[DFT (r2SCAN)] Tl3(SO4)F (P-43m, No. 215): 2p orbital population per O atom (occupied states) = 4.9, centre of gravity of the occupied O 2p states with respect to the top of the valence band = -3.28 eV, 2p orbital population per F atom (occupied states) = 5.6, centre of gravity of the occupied F 2p states with respect to the top of the valence band = -2.59 eV
[r2SCAN+rVV10] PaHICl (R3m): 5p orbital population per I atom (occupied states) = 5.0, mean energy of the filled iodine 5p states measured from the Fermi level = -4.49 eV, 3p orbital population per Cl atom (occupied states) = 5.2, mean energy of the filled chlorine 3p states measured from the Fermi level = -6.05 eV
[r2SCAN+rVV10] Cs2KNp2S7 (I4/mmm, No. 139): 5p orbital population per Cs atom (occupied states) = 6.0, mean energy of the filled cesium 5p states measured from the Fermi level = -7.79 eV, 3p orbital population per K atom (occupied states) = 6.0, mean energy of the filled potassium 3p states measured from the Fermi level = -13.42 eV, 6d orbital population per Np atom (occupied states) = 2.8, 5f orbital population per Np atom (occupied states) = 3.9
[r2SCAN+rVV10] AgSb2Se4 (C2/m, No. 12): 4d orbital population per Ag atom (occupied states) = 9.8, mean energy of the filled silver 4d states measured from the Fermi level = -3.92 eV, 5s orbital population per Sb atom (occupied states) = 1.9, mean energy of the filled antimony 5s states measured from the Fermi level = -8.66 eV, 5p orbital population per Sb atom (occupied states) = 2.5, 4p orbital population per Se atom (occupied states) = 4.5
[DFT (r2SCAN)] LaSc5Al3 (P63/mcm): 5d orbital population per La atom (occupied states) = 2.8, mean energy of the filled lanthanum 5d states measured from the Fermi level = -1.49 eV, 4f orbital population per La atom (occupied states) = 0.1, mean energy of the filled lanthanum 4f states measured from the Fermi level = -0.86 eV, 3d orbital population per Sc atom (occupied states) = 1.8, mean energy of the filled scandium 3d states measured from the Fermi level = -1.24 eV
[DFT (r2SCAN)] Y3Pd7Ge4 (C2/m, No. 12): 4p orbital population per Ge atom (occupied states) = 3.0, mean energy of the filled germanium 4p states measured from the Fermi level = -3.37 eV
[DFT (r2SCAN)] Zr2Ru5GaSi2 (P4/mbm): 4d orbital population per Zr atom (occupied states) = 2.8, mean energy of the filled zirconium 4d states measured from the Fermi level = -2.62 eV, 4d orbital population per Ru atom (occupied states) = 7.5, mean energy of the filled ruthenium 4d states measured from the Fermi level = -2.60 eV, 4s orbital population per Ga atom (occupied states) = 1.1, mean energy of the filled gallium 4s states measured from the Fermi level = -7.06 eV
[DFT (r2SCAN)] Y6Mg23Ga (Fm-3m): 4d orbital population per Y atom (occupied states) = 2.5, mean energy of the filled yttrium 4d states measured from the Fermi level = -1.16 eV, 4s orbital population per Ga atom (occupied states) = 1.3, mean energy of the filled gallium 4s states measured from the Fermi level = -5.90 eV, 4p orbital population per Ga atom (occupied states) = 2.8, mean energy of the filled gallium 4p states measured from the Fermi level = -1.35 eV
[DFT (r2SCAN)] La5Cu4As4O4Cl2 (I4/mmm, No. 139): 3p orbital population per Cl atom (occupied states) = 5.4, mean energy of the filled chlorine 3p states measured from the Fermi level = -4.24 eV
[r2SCAN+rVV10] C8H10CuN8O6 (P-1, No. 2): 3d orbital population per Cu atom (occupied states) = 9.3, centre of gravity of the occupied Cu 3d states with respect to the top of the valence band = -2.28 eV, 2p orbital population per C atom (occupied states) = 2.5, centre of gravity of the occupied C 2p states with respect to the top of the valence band = -5.57 eV, 2p orbital population per O atom (occupied states) = 4.5, centre of gravity of the occupied O 2p states with respect to the top of the valence band = -3.95 eV
[DFT (r2SCAN)] NaAcH2F6 (C2/c, No. 15): 2p orbital population per F atom (occupied states) = 5.6, centre of gravity of the occupied F 2p states with respect to the top of the valence band = -1.39 eV
[DFT (r2SCAN)] La3Ru2Pd2Ge4 (Immm, No. 71): 4d orbital population per Pd atom (occupied states) = 9.3, mean energy of the filled palladium 4d states measured from the Fermi level = -3.32 eV, 4s orbital population per Ge atom (occupied states) = 1.3, mean energy of the filled germanium 4s states measured from the Fermi level = -8.89 eV, 4p orbital population per Ge atom (occupied states) = 2.8, mean energy of the filled germanium 4p states measured from the Fermi level = -2.86 eV
[DFT (r2SCAN)] Y2Pd3 (Immm, No. 71): 4d orbital population per Y atom (occupied states) = 1.9, mean energy of the filled yttrium 4d states measured from the Fermi level = -2.50 eV, 4d orbital population per Pd atom (occupied states) = 9.3, mean energy of the filled palladium 4d states measured from the Fermi level = -3.19 eV
[DFT (r2SCAN)] Y2Sc3Ir2 (C2/m, No. 12): 4d orbital population per Y atom (occupied states) = 2.0, mean energy of the filled yttrium 4d states measured from the Fermi level = -1.88 eV, 3d orbital population per Sc atom (occupied states) = 1.8, mean energy of the filled scandium 3d states measured from the Fermi level = -1.98 eV, 5d orbital population per Ir atom (occupied states) = 8.2, mean energy of the filled iridium 5d states measured from the Fermi level = -2.95 eV
[r2SCAN+U+rVV10] CrSn2F6 (C2/c, No. 15): 2p orbital population per F atom (occupied states) = 5.6, centre of gravity of the occupied F 2p states with respect to the top of the valence band = -5.92 eV
[DFT (r2SCAN)] VMo2Al (Ama2, No. 40): 3d orbital population per V atom (occupied states) = 3.9, mean energy of the filled vanadium 3d states measured from the Fermi level = -1.51 eV, 4d orbital population per Mo atom (occupied states) = 5.4, mean energy of the filled molybdenum 4d states measured from the Fermi level = -2.22 eV, 3p orbital population per Al atom (occupied states) = 2.3, mean energy of the filled aluminum 3p states measured from the Fermi level = -2.75 eV